Calculated properties

* rhombohedral bismuth(III) iodide: r2SCAN+rVV10 convex hull distance ΔE_hull 0.0 meV per atom, E_coh per atom 2.24 eV atom⁻¹, volumetric mass density 5.70 g/cm^3, heat of formation with spin-orbit effects included -0.433 eV atom⁻¹; vs experimental value: cohesive energy = 1.62 eV per atom (heats of formation), density = 5.778 g/cm³ (293 K), formation enthalpy = -150 kJ/mol, or -0.389 eV/atom (298 K)
* manganese(IV) fluoride (MnF4) (P2_1/c, monoclinic): r2SCAN+U+rVV10 convex hull distance ΔE_hull 17 meV per atom, volumetric mass density 3.72 g/cm^3
* Ba6As2PCl3 (C2/m): r2SCAN+rVV10 convex hull distance ΔE_hull 0.0 meV per atom, E_coh per atom 4.27 eV atom⁻¹, volumetric mass density 4.33 g/cm^3
* CuSb2Xe4F20 (I-4, tetragonal): r2SCAN+rVV10 convex hull distance ΔE_hull 0.0 meV per atom, E_coh per atom 2.65 eV atom⁻¹, volumetric mass density 4.24 g/cm^3, heat of formation with spin-orbit effects included -1.642 eV atom⁻¹
* BaScPuO6 (P-31c): r2SCAN convex hull distance ΔE_hull 58 meV per atom, E_coh per atom 5.96 eV atom⁻¹, volumetric mass density 5.80 g/cm^3, heat of formation with spin-orbit effects included -3.105 eV atom⁻¹
* Li2GdIO6 (R-3, rhombohedral): r2SCAN convex hull distance ΔE_hull 0.0 meV per atom, E_coh per atom 4.42 eV atom⁻¹, volumetric mass density 5.54 g/cm^3, heat of formation with spin-orbit effects included -1.867 eV atom⁻¹
* Ba6AgO2 (C2/c): r2SCAN+rVV10 convex hull distance ΔE_hull 55 meV per atom, E_coh per atom 3.73 eV atom⁻¹, volumetric mass density 3.98 g/cm^3
* barium tetragermanate (BaGe4O9) (P321, trigonal): r2SCAN convex hull distance ΔE_hull 0.0 meV per atom, E_coh per atom 5.18 eV atom⁻¹, volumetric mass density 5.10 g/cm^3; vs experimental value: BaGe4O9 (hexagonal): density = 5.09 g/cm³
* SrNi2V2O8 (I4_1cd, tetragonal): r2SCAN+U convex hull distance ΔE_hull 0.0 meV per atom, volumetric mass density 4.67 g/cm^3
* benitoite-type BaSi4O9: r2SCAN convex hull distance ΔE_hull 9 meV per atom, E_coh per atom 6.41 eV atom⁻¹, volumetric mass density 3.80 g/cm^3
* BaSm2ZnO5 (Pnma, orthorhombic): r2SCAN (remark: 4f levels left out) convex hull distance ΔE_hull 0.0 meV per atom, volumetric mass density 7.38 g/cm^3
* MgTaIrZn (F-43m): r2SCAN convex hull distance ΔE_hull 98 meV per atom, E_coh per atom 4.94 eV atom⁻¹, volumetric mass density 12.38 g/cm^3, heat of formation with spin-orbit effects included -0.378 eV atom⁻¹
* K2SrVB5O12 (P2_1, monoclinic): r2SCAN convex hull distance ΔE_hull 0.0 meV per atom, E_coh per atom 6.19 eV atom⁻¹, volumetric mass density 2.80 g/cm^3
* C4H5N3BrCl (P-1): r2SCAN+rVV10 convex hull distance ΔE_hull 197 meV per atom, E_coh per atom 4.44 eV atom⁻¹, volumetric mass density 2.15 g/cm^3
* Cs3NaAu2As2 (Pm, monoclinic): r2SCAN+rVV10 convex hull distance ΔE_hull 51 meV per atom, E_coh per atom 2.71 eV atom⁻¹, volumetric mass density 6.02 g/cm^3, heat of formation with spin-orbit effects included -0.551 eV atom⁻¹
* Cs2YbBrCl3 (I4mm): r2SCAN+rVV10 convex hull distance ΔE_hull 10 meV per atom, E_coh per atom 3.76 eV atom⁻¹, volumetric mass density 4.16 g/cm^3, heat of formation with spin-orbit effects included -2.430 eV atom⁻¹